Task: estimate the rMS-RPBEl result for PdPtSn2 (No. 31).
Answer: formation energy -0.58 eV/atom

Task: estimate the r²SCAN+rVV10 result for MgP2 (No. 12).
Answer: density 2.37 g/cm³, energy above competing phases 302 meV/atom, cohesive energy 3.20 eV/atom and states at Fermi level 0.24 per eV per atom